| Formula | Symmetry | Functional | Remark | Result |
|---|---|---|---|---|
| Sr2CoO3Br | P2_1/m, No. 11 | r2SCAN+U+rVV10 | - | unit cell volume 231.6 Å³; number of atoms in the cell 14 |
| Y3Ni2Rh4 | P-1, No. 2 | r2SCAN | - | conventional cell volume 301.0 Å³; number of formula units Z 2 |
| In2CrTe6 | P1, No. 1 | r2SCAN+rVV10 | - | unit cell volume (Z = 8) 2360 Å³; volume per atom 32.78 Å³ |
| Pt4Pd3Au5 | Cm, No. 8 | EAM (force field) | - | unit cell volume 376.9 Å³; number of formula units Z 2 |
| SrAu2In2 | P4/nmm, No. 129 | MS1 | - | volume of the unit cell 247.8 Å³; number of formula units Z 2 |
| CaRu4Bi12 | Im-3, No. 204 | r2SCAN | - | unit cell volume 920.7 Å³; number of formula units Z 2 |
| C10H17N7O2 | P-1, No. 2 | r2SCAN+rVV10 | - | conventional cell volume 623.5 Å³; number of atoms in the cell 72; volume per atom 8.660 Å³ |
| CdHg5Se5S | Pm, No. 6 | SevenNet-0+D3(BJ) (machine-learned potential) | - | unit-cell volume (Z = 1) 344.6 Å³ |
| LaNi2SbC | Cmcm | MACE-MPA-0 (machine-learned potential) | - | unit cell volume 342.3 Å³; number of atoms in the cell 20 |
| CTe14 | R-3m, No. 166 | rVV10 | - | unit cell volume (hexagonal axes, Z = 3) 1819 Å³ |
| ordered Mg1.5Zn0.5Au | Cmmm, No. 65 | PET-OMAD-S (machine-learned potential) | - | unit-cell volume (12 atoms) 205.8 Å³; volume per atom 17.15 Å³ |
| Fe2CoAl | P4/mmm, No. 123 | EAM (force field) | doubtful: it relaxed to a cell whose proportions differ from the given one's by over 8% | volume of the conventional unit cell 49.64 Å³; number of atoms in the cell 4; volume per atom 12.41 Å³ |
| MgNi15Al4 | P4/mmm, No. 123 | r2SCAN | - | volume of the unit cell (Z = 1) 222.2 Å³ |
| BaDyO6I | P312, No. 149 | SCAN+rVV10 | - | conventional cell volume (9 atoms) 149.5 Å³ |
| C2H6Zn | P2_1/c, No. 14 | rVV10 | doubtful: two programs disagree under rVV10 | volume of the conventional unit cell 345.3 Å³; number of formula units Z 4 |
| SrAuSbSe3 | P2_1/m, No. 11 | PET-OMAD-S (machine-learned potential) | - | cell volume V 298.8 Å³; number of atoms in the cell 12 |